DFT (r2SCAN) gives orthorhombic Sc₆MgMn₂ [Immm] a mean atomic volume of 22.4 Å^3/atom.
r2SCAN+U+rVV10 predicts that monoclinic CrRhCl₆ [C2] has a formation energy relative to the convex hull of 4 meV atom⁻¹ and a ρ_calc of 3.47 g cm⁻³.
DFT (r2SCAN) predicts that the (1 0 3) face of tetragonal BaCr₂As₂ [I4/mmm] (outermost layer Cr, subsurface As) has a vacuum work function of 3.55 eV.
r2SCAN+rVV10 gives orthorhombic RbAuS [Cmcm] (evaluated at temperature T = 300 K) a median free path of the heat carriers of 9.0 nm, a median velocity of the phonons responsible for heat conduction of 1.4 km/s and a τ_median of heat-conducting phonons of 6.3 ps.
DFT (r2SCAN) predicts that tetragonal NbCrPt₂ [P4/mmm] has a net magnetization of 0.51 μB per atom.
DFT (r2SCAN) gives monoclinic Cu₂Au₆Sn [C2/m] a dNN(Cu–Au) of 2.71 Å and a dNN(Au–Sn) of 2.80 Å.
DFT (r2SCAN) predicts that cubic perovskite CsSrF₃ has an elastic modulus c11 of 99.5 GPa, an elastic modulus c12 of 17.8 GPa and an elastic modulus c44 of 14.1 GPa.
DFT (r2SCAN) gives orthorhombic Mg₆GaGe₂ [Immm] a mean atomic volume of 21.8 Å^3/atom.
HISS gives neutral Ni on the Pd site (next to 6 Ni and 6 Pd) in monoclinic Pd₃Ni₂ [C2/c] (periodic cell with 30 atoms) (remark: doubtful: the cells may be in different spin or electronic states, so their differences needn't come from the stated change) a density of states N(E) averaged over approximately EF ± 0.4 eV of 0.314 states/eV per atom, a DOS spin polarization near EF of -36.10 %, a total spin moment per cell of 15.77 Bohr magnetons and a largest single-site spin moment (m_max) of 1.610 Bohr magnetons.
r2SCAN with hybrid band edges gives a-In₀.₆Si₀.₄O₁.₇/GaN (remark: a learned potential made the glass; this method failed a lab check: barrier for electrons) a conduction band offset of the insulator with respect to the semiconductor of 0.075 eV.
r2SCAN+rVV10 predicts that triclinic C₁₄H₁₂ClNO₂ [P1̄] has a N-site Vzz of -8.07 ×10²¹ V/m², an asymmetry parameter of the electric field gradient at N of 0.48, an absolute value of eQV_zz/h at the nitrogen nucleus of 3.99 MHz, a highest-frequency N NQR line of 3.47 MHz, a Cl-site Vzz of 34.5 ×10²¹ V/m² and an asymmetry parameter of the electric field gradient at Cl of 0.11.
DFT (r2SCAN) gives YbCo3 [R-3m] a shortest Co–Co bond length of 2.37 Å and a dNN(Yb–Co) of 2.90 Å.
r2SCAN+rVV10 predicts that orthorhombic Rb₂AgBr₃ [Pnma] has an avg. Bader charge (Rb) of 0.84 e, an avg. Bader charge (Ag) of 0.43 e and an avg. Bader charge (Br) of -0.70 e.
r2SCAN+rVV10 with HSE06 band edges gives N substituting for Te in monoclinic CdZn₂Te₃ [Cc] (4a site, fractional coordinates 0.11, 0.42, 0.37, growth limit where the defect forms most readily) a formation energy ΔEf with the Fermi level at the center of the bandgap of 2.00 eV.
r2SCAN+rVV10 gives trigonal CsCaDyCl₆ [P312] a hole effective mass in the ab plane of 6.8 mₑ and a c-axis hole effective mass of 8.2 mₑ.
DFT (r2SCAN) gives triclinic Sc₂Zr₂Ta₇C₉ [P1̄] a K0 of 233 GPa.
AM05 predicts that cubic LiTiIrSn [F4̄3m] has a lowest zone-centre optic mode frequency (negative when imaginary) of 171.6 cm-1, an average electronic part of the relative permittivity of 19.51, a long-wavelength index of refraction (isotropic average) of 4.417 and a Δn (ne − no) of 0.000.
DFT (r2SCAN) predicts that cubic ScCuAuGa [F4̄3m] has a Sc 3d partial density of states at the Fermi level per eV per Sc atom of 0.66, a Cu 3d partial density of states at the Fermi level per eV per Cu atom of 0.099, an Au 5d partial density of states at the Fermi level per eV per Au atom of 0.080, a Ga 4s partial density of states at the Fermi level per eV per Ga atom of 0.026 and a Ga 4p partial density of states at the Fermi level per eV per Ga atom of 0.30.
rVV10 predicts that C14H24Sn2 [C2/m] (remark: doubtful) has a hole effective mass (harmonic mean over directions) of 2.489 mₑ.
HSE06 + spin-orbit coupling gives holes in monoclinic LaMoO₅ [P2₁/c] (remark: The holes are so heavy that they may hop rather than move in bands, which the calculation assumes) a maximum S²σ/τ at 300 K of 3.4 ×10¹⁰ W/(m K² s), a maximum S²σ/τ at 600 K of 2.0 ×10¹⁰ W/(m K² s) and a maximum S²σ/τ at 900 K of 1.4 ×10¹⁰ W/(m K² s).
DFT (r2SCAN) gives orthorhombic AgCNSe [Pnnm] a lowest zone-centre optic mode frequency (negative when imaginary) of -65.93 cm-1.
hybrid DFT (HSE06) predicts that monoclinic LiPuO₄ [P2₁/c] has a calculated minimum direct band gap of 3.28 eV.
r2SCAN with HSE06 band edges gives the Ir/a-SiO₂ interface (remark: a learned potential made the glass; doubtful) a p-SBH of 4.351 eV.
r2SCAN+rVV10 gives monoclinic BaLa₅Sb₆ [C2/m] a mean Ba Bader volume of 28.0 Å³, a mean La Bader volume of 24.9 Å³ and a mean Sb Bader volume of 46.6 Å³.
DFT (r2SCAN) gives trigonal TiTaP₂ [P3̄m1] an interband ε2 averaged over 800–2500 nm of 30.
r2SCAN with HSE06 band edges gives Li on Zn's site in Bi2ZnZrO6 [R3] (in the growth that favours it most) a formation energy ΔEf with the Fermi level at the center of the bandgap of -0.27 eV.
DFT (r2SCAN) predicts that MgPd2In3 [Cmcm] has a Pd 4d partial density of states at the Fermi level per eV per Pd atom of 0.13, an In 5s partial density of states at the Fermi level per eV per In atom of 0.048 and an In 5p partial density of states at the Fermi level per eV per In atom of 0.24.
r2SCAN with HSE06 band edges gives a H interstitial in monoclinic NaZnPO₄ [P2₁/c] an E(1+/1−) - E_VBM of 4.08 eV and an E_CBM - E(1+/1−) of 1.79 eV.
DFT (r2SCAN) predicts that monoclinic CoNi₃Pd [P2₁/m] has a plasma energy ħω_p of 5.48 eV, a Fermi-surface rms average of vF of 3.31 ×10⁵ m/s, a product of resistivity and mean free path of 8.59 ×10⁻¹⁶ Ω m², a minimum plasma energy ħω_p of 4.78 eV, a largest principal value of ωp of 6.33 eV and an electrical resistivity times electron mean free path (ρ·λ) for transport along the best axis of 5.91 ×10⁻¹⁶ Ω m².
r2SCAN, for the best-conducting or the mean polarisation gives tetragonal PuSb [P4/mmm] (remark: above a zero of ε1 at 1.02 eV that is too damped to count) a lowest plasmon energy (best-conducting or mean polarization) of 14.41 eV.
DFT (r2SCAN) predicts that Y5Rh4Pt [P4/mmm] has a width of the photon-energy range with hyperbolic dispersion of 0.00 eV and an interband ε2 averaged over 800–2500 nm of 32.
DFT (r2SCAN) predicts that BaSrPb2O6 [Fm-3m] has a calculated band-gap energy of 0.00 eV.